Computed values

orthorhombic AlZnMgSc (Pmmm, #47)
functional: r²SCAN
free-carrier plasma frequency: 5.43 eV
rms electron group velocity at E_F: 7.86 ×10⁵ m/s
electrical resistivity times electron MFP: 13.5 ×10⁻¹⁶ Ω m²
min. plasma freq.: 4.24 eV
maximum plasma energy ħω_p: 7.09 eV
product of bulk resistivity and mean free path (ρ_0λ) along the optimal axis: 8.17 ×10⁻¹⁶ Ω m²

Sr2MnO3 (Immm), -1% uniaxial strain along [010]
functional: PBEsol
V/N: 14.1 Å3/atom

BaYIn (P4/nmm)
functional: r²SCAN
reflectivity for light of wavelength 450 nm: 45 %
reflectivity for light of wavelength 550 nm: 48 %
reflectivity for light of wavelength 633 nm: 48 %
reflectivity for light of wavelength 650 nm: 49 %

orthorhombic NiFe2B (Pnma, #62), under +3% shear between [001] and [100]
functional: LDA
computed E_g: 0.00 eV

monoclinic U2AuK2Se6 (C2/m, #12)
functional: r2SCAN+rVV10
V/N: 31.4 Å3/atom

orthorhombic GaRu2Y2 (Immm, #71)
functional: r²SCAN
magnetization M: 0.00 μB per atom

monoclinic BaSiSe3 (C2/m, #12)
functional: HSE06
computed smallest direct gap: 3.11 eV
computed E_gap with SO coupling: 2.98 eV

Hf2ON2 (P1), Fe on Hf's site, site 1a at 0.53 0.76 0.72
functional: r2SCAN with HSE06 band edges
remark: further charges may be stable
zero-phonon energy for hole capture at a centre of charge -2: 2.09 eV
lattice relaxation energy for hole capture by the -2 charge state: 0.70 eV
mean phonon energy ħω for hole capture at q = -2: 54 meV
lower bound on the Huang–Rhys factor S for hole capture in charge state -2: 13.1
classical hole capture barrier (q = -2): 0.68 eV
luminescence peak if a centre of charge -2 captures a hole radiatively: 1.39 eV

monoclinic Ni19Dy3B10 (C2/m, #12)
functional: r²SCAN
number of 5d electrons per dysprosium atom in filled states: 2.3
Dy 5d-band center vs. E_F (occupied states): -3.55 eV
number of 3d electrons per nickel atom in filled states: 8.8
Ni 3d-band center vs. E_F (occupied states): -2.46 eV
number of 2p electrons per boron atom in filled states: 2.8
B 2p-band center vs. E_F (occupied states): -4.64 eV

tetragonal ordered Zr4.5Ti0.5In (P4/mmm, #123)
functional: r²SCAN
V/N: 22.2 Å3/atom

triclinic AlIn3Cu4Se8 (P1, #1)
functional: r²SCAN
remark: signs depend on the cell's orientation
piezoelectric stress constant (e31): 0.00 C m⁻²
piezoelectric stress constant (e32): 0.01 C m⁻²
piezoelectric stress constant (e33): 0.00 C m⁻²
piezoelectric stress constant (e34): 0.00 C m⁻²
piezoelectric stress constant (e35): 0.09 C m⁻²
piezoelectric stress constant (e36): -0.05 C m⁻²

Y3Zn2Ga9 (Immm)
functional: r²SCAN
C44: 51.4 GPa
C55: 55.1 GPa
C66: 49.7 GPa

orthorhombic CdLiPO4 (Pna21, #33)
functional: r²SCAN
C44: 28.8 GPa
C55: 35.5 GPa
C66: 38.0 GPa

orthorhombic arsenic(V) oxide, Mo_As defect, position 4a, x/a = 0.12, y/b = 0.65, z/c = 0.9
functional: r2SCAN with HSE06 band edges
number of unpaired electrons in the +1 charge state: 0.00
number of unpaired electrons in the 0 charge state: 1

tetragonal Ga2Ni2IrRuLi2 (P-4m2, #115), SL with (m, n) = (2, 2)
functional: vdW-DF2
remark: doubtful: it includes the strain energy of another functional's geometry
formation energy per atom: -0.17 eV per atom

tetragonal SnCaS2F (P4/nmm, #129)
functional: r2SCAN+rVV10
real part of the dielectric function at 633 nm: 2.9
optical dielectric constant (imaginary part, 633 nm): 1.8

orthorhombic PtTaS5 (Cmcm, #63), holes
functional: r2SCAN + SOC
remark: The undoped crystal's own electrons and holes change the coefficient by 10 μV/K or more up to 10²⁰ per cm³ at 300 K, up to 10²¹ at 600 K and up to 10²¹ at 900 K, and the second set's often at heavier doping and lower temperature too. Those values hang on the overlap, and on giving electrons and holes the same relaxation time. r2SCAN can close a real gap. HSE06 gives these bands no gap
Seebeck coefficient (1e+18 cm⁻³ doping, 300 K): 4 μV K⁻¹
Seebeck coefficient (1e+19 cm⁻³ doping, 300 K): 4 μV K⁻¹
Seebeck coefficient (1e+20 cm⁻³ doping, 300 K): 5 μV K⁻¹

Tl2ZnV3F12 (C2/m)
functional: r2SCAN+U
free-carrier plasma frequency: 0.69 eV
rms electron group velocity at E_F: 1.53 ×10⁵ m/s
electrical resistivity times electron MFP: 166 ×10⁻¹⁶ Ω m²
min. plasma freq.: 0.04 eV
maximum plasma energy ħω_p: 1.20 eV
product of bulk resistivity and mean free path (ρ_0λ) along the optimal axis: 55.7 ×10⁻¹⁶ Ω m²

ZrPt3Se5Te3 (P3m1), +1.5% shear strain between [11-20] and [1-100]
functional: HSE06
computed E_g: 0.00 eV

CsIO3 (R3m), interstitial F
functional: the study of a defect in DD-RSH-CAM (with r2SCAN's lattice and size correction)
DD-RSH-CAM donor ionization energy: 4.01 eV
acceptor charge transition level (CTL) of the defect above E_V in DD-RSH-CAM: 2.40 eV
distance of the deepest charge transition level from the closer band edge, calculated with DD-RSH-CAM: 2.40 eV

monoclinic C6H12O4 (P2/c, #13)
functional: r2SCAN+rVV10
number of 2p electrons per carbon atom in filled states: 2.9
occupied C 2p band centre relative to the VBM: -4.01 eV
number of 1s electrons per hydrogen atom in filled states: 0.7
occupied H 1s band centre relative to the VBM: -4.68 eV
number of 2p electrons per oxygen atom in filled states: 4.2
occupied O 2p band centre relative to the VBM: -3.48 eV

orthorhombic AuAsTe (Ima2, #46)
functional: r2SCAN+rVV10
first-neighbor distance r(Au–As): 2.56 Å
first-neighbor distance r(As–Te): 2.62 Å

monoclinic hexavanadium tridecaoxide (V6O13) (Cm, #8)
functional: r2SCAN+U
remark: metallic, and in good metals electrons carry most of the heat
bulk-to-shear modulus ratio: 2.37
P-wave velocity V_P: 8.26 km s⁻¹
transverse acoustic velocity: 4.29 km s⁻¹
average sound velocity: 4.80 km s⁻¹
Debye temperature: 634 K
glass limit of κ_lat: 1.8 W m⁻¹ K⁻¹

tetragonal Ni2CeSi2 (I4/mmm, #139)
functional: r²SCAN
worst-axis ρ_0λ: 17.1 ×10⁻¹⁶ Ω m²
current spin polarization: -50 %